Calculated properties

According to r²SCAN, InYCa2O (space group #123) has a single-crystal elastic constant C11 of 124 GPa, a single-crystal elastic constant C12 of 32.1 GPa, a single-crystal elastic constant C13 of 39.4 GPa, a single-crystal elastic constant C33 of 131 GPa, a single-crystal elastic constant C44 of 64.2 GPa and a single-crystal elastic constant C66 of 55.0 GPa.
At the LAK level, Al2GaScN4 (space group #25) shows a CBM effective mass of 0.58 m_0.
At the r²SCAN level, the (010) facet of NpCuKS3 (space group #63) (terminated by K over 2 S, from the bulk band edges) shows an E_vac − E_VBM of 3.0 eV.
According to r2SCAN+rVV10, TaCuRb2Se4 (space group #70) (300 K) has a cubic anharmonic force as a percentage of the harmonic force at classical thermal displacements of 21, a four-phonon scattering as a percentage of all scattering of heat-carrying phonons of 15 and a coherences' conductivity κ_C as a percentage of total lattice thermal conductivity of 14.
At the r2SCAN+rVV10 level, MgCuRb2Cl5 (space group #36) shows an E_hull of 43 meV per atom, a cohesive energy (E_coh) of 3.47 eV atom⁻¹ and a mass density of 3.09 g cm⁻³.
According to r2SCAN+rVV10, I-42d CuAlSe2(110) on R3m InSe(0001) has an ideal work of separation of 0.18 J m⁻², a shortest nearest-neighbor distance across the interface of 3.51 Å and an interface dipole (ID) of -0.04 eV.
At the HSE06 level, WAcN3 (space group #29) shows a theoretical energy band gap of 1.3 eV.
At the r²SCAN level, Ti4P3 on top of AlN(000-1) shows an energy per unit interface area of 2.10 J m⁻².
According to r2SCAN shifted to the HSE06 gap, ScCoRbS3 (space group #11) has a theoretical energy difference ΔE (absorption onset minus band gap) of 0.52 eV, a direct absorption onset at α = 10 μm⁻¹ of 2.75 eV, a direct-transition absorption coefficient α(589 nm) of 0.00 per μm and an ideal solar cell efficiency for a 0.5 μm thick absorber with direct absorption only of 6.3 %.
At the HSE06 level, Zn4CdMgS6 (space group #160) shows a theoretical largest eigenvalue gap in the neighborhood of the Fermi level of 2.811 eV and a theoretical energy of the lowest unoccupied state relative to the highest occupied state of 2.811 eV.
According to r2SCAN+rVV10 shifted to the HSE06 gap, InK3Rb2I6 (space group #12) has a direct absorption onset at α = 1 μm⁻¹ of 3.79 eV, a theoretical energy difference ΔE (absorption onset minus band gap) of 0.03 eV, a direct absorption onset at α = 10 μm⁻¹ of 4.23 eV, a direct-transition absorption coefficient α(589 nm) of 0.00 per μm and an ideal solar cell efficiency for a 0.5 μm thick absorber with direct absorption only of 0.3 %.
According to PBEsol, MnPtRhTa (space group #119) has a theoretical energy band gap of 0.0 eV.
At the r²SCAN level, Al3AgY (space group #119) shows an optical reflectivity R at 450 nm of 54 %, an optical reflectivity R at 550 nm of 55 %, an optical reflectivity R at 633 nm of 53 % and an optical reflectivity R at 650 nm of 54 %.
At the r²SCAN level, Ag8SeF6 (space group #148) shows an E_hull of 20 meV per atom, a cohesive energy (E_coh) of 3.01 eV atom⁻¹ and a mass density of 7.15 g cm⁻³.
At the r²SCAN level, Pt2Sc7Se2 (space group #44) shows a net spin magnetisation including spin-orbit coupling of 0.54 μB per formula unit.
At the rev-vdW-DF2 level, Pt4NbS6Se4 (space group #156) shows an electronic density of states near the Fermi level (within about 0.4 eV) of 0.270 states/eV per atom.
According to r2SCAN+rVV10, AgICl (space group C2/m) has a 4d-projected local density of states at the Fermi level per eV per silver atom of 0.10, a 5p-projected local density of states at the Fermi level per eV per iodine atom of 0.26 and a 3p-projected local density of states at the Fermi level per eV per chlorine atom of 0.098.
At the r2SCAN+rVV10 level, C8H12Br4CuN6 (space group #14) shows an average partial charge on copper by Bader partitioning of 0.87 e, an average partial charge on carbon by Bader partitioning of 0.70 e, an average partial charge on nitrogen by Bader partitioning of -1.31 e, an average partial charge on hydrogen by Bader partitioning of 0.32 e and an average partial charge on bromine by Bader partitioning of -0.60 e.
At the r2SCAN with HSE06 band edges level, F on O's site in KZn2(BO3)Cl2 (space group R32) shows a PL FWHM (300 K, hole capture, initial charge -1) of 0.68 eV.
According to HSE12s+SOC, Os3Cr (space group #59) has a theoretical energy band gap of 0.0 eV.
At the r2SCAN+rVV10 level, ZnC4N2S4O8F12 (Zn(TFSI)2) (space group #14) shows a b-axis hole mass m_h,b of 12 m_0 and a hole effective mass along the a axis of 16 m_0.
According to r2SCAN+rVV10, SnPbS3 (space group #62) (600 K) has an ω at 50% κ_ph accumulation of 32 cm^-1 and an ω at 90% κ_ph accumulation of 131 cm^-1.
At the r²SCAN level, WRh2Ba3O9 (space group #194) shows an E_hull of 0.0 meV per atom, a cohesive energy (E_coh) of 5.72 eV atom⁻¹, a mass density of 7.70 g cm⁻³ and a formation energy per atom including spin-orbit coupling of -2.346 eV atom⁻¹.
At the r2SCAN+rVV10 level, cubic Ca(111) grown on trigonal BaMg2As2(0001) shows a shortest nearest-neighbor distance across the interface of 3.11 Å and an interface dipole (ID) of 0.216 eV.